Calculations on InGa3O6 (Cm) with MACE-MPA-0 (machine-learned potential) yield a unit cell volume of 235.8 Å³, a number of atoms in the cell of 20 and a volume per atom of 11.79 Å³. Calculations on VCoS₂ (P3m1, #156) with DFT-r2SCAN yield a cell volume V (Z = 1) of 67.60 Å³. With DFT-r2SCAN, we obtain for ReMoZr₂N₄ (Pmn2₁, #31) a unit cell volume (16 atoms) of 175.4 Å³ and a volume per atom of 10.96 Å³. With DFT-PBE, we obtain for InGa2AlSb4 (Pm) a cell volume of 252.3 Å³, a number of formula units Z of 1 and a volume per atom of 31.54 Å³. Calculations on ZnAuSc (P-62m, #189) with DFT-r2SCAN yield a cell volume (Z = 3) of 161.4 Å³ and a volume per atom of 17.93 Å³. Calculations on Al₅AgW₂Ti (Fmm2, #42) with MACE-MPA-0 (machine-learned potential) yield a unit cell volume (Z = 4) of 557.5 Å³. With LDA+U, we obtain for ordered Ba₀.₅Sr₀.₅TiO₃ (P4/mmm, #123) a volume of the unit cell (10 atoms) of 121.0 Å³ and a volume per atom of 12.10 Å³. Calculations on LiTaO3 (P4/mbm) with DFT-r2SCAN yield a cell volume V (10 atoms) of 113.7 Å³. With r²SCAN+rVV10, we obtain for GaRbSiF₆ (F-43m, #216) a unit-cell volume (Z = 4) of 541.8 Å³. Calculations on Al₃Ga₄InP₈ (R3m, #160) with DFT-HSE06 yield a unit cell volume (hexagonal axes) of 1012 Å³ and a number of formula units Z of 3. With DFT-PBEsol, we obtain for Ge3Si3C2 (Pmm2) a cell volume V of 249.9 Å³, a number of formula units Z of 2 and a volume per atom of 15.62 Å³. With DFT-PBEsol, we obtain for Si₆Ge₃CSn₂ (P1, #1) a unit cell volume of 246.2 Å³ and a number of formula units Z of 1. With DFT-PBE, we obtain for orthorhombic PtSi (Pnma) a conventional cell volume (Z = 4) of 123.1 Å³. With DFT-r2SCAN, we obtain for Sr3BiMnFeTa2O12 (Cc) a volume of the conventional unit cell (80 atoms) of 1043 Å³ and a volume per atom of 13.04 Å³. With DFT-PBEsol, we obtain for AlCuPtMn (F-43m, #216) a unit-cell volume (16 atoms) of 215.5 Å³. With MACE-MPA-0 (machine-learned potential), we obtain for Al₃In₃P₂Sb₃As (P1, #1) a unit cell volume of 338.6 Å³ and a number of formula units Z of 1. Calculations on TiMoHf₂O₈ (C222, #21) with DFT-r2SCAN yield a unit cell volume (24 atoms) of 311.1 Å³. With DFT-r2SCAN, we obtain for Nb₂LaNaO₆ (P4/mmm, #123) a cell volume (10 atoms) of 129.2 Å³. Calculations on AlLa₄SbSe₂ (P2/m, #10) with DFT-HSE06 yield a cell volume V of 248.9 Å³ and a number of atoms in the cell of 8. Calculations on niobium metal with MACE-MPA-0 (machine-learned potential) yield a unit cell volume of 36.50 Å³ and a number of atoms in the cell of 2. Calculations on Cs4MnCoS4 (I222) with DFT-PBE yield a cell volume V (Z = 2) of 665.7 Å³. Calculations on C₄H₄As₈ (P2₁/c, #14) with rVV10 yield a unit cell volume of 593.3 Å³ and a number of formula units Z of 2. With DFT-r2SCAN, we obtain for CoFePt₂ (Imm2, #44) a unit cell volume of 109.7 Å³, a number of atoms in the cell of 8 and a volume per atom of 13.71 Å³. Calculations on Si₂Te (Pmmn, #59) with optB86b-vdW yield a unit-cell volume of 148.9 Å³ and a number of atoms in the cell of 6.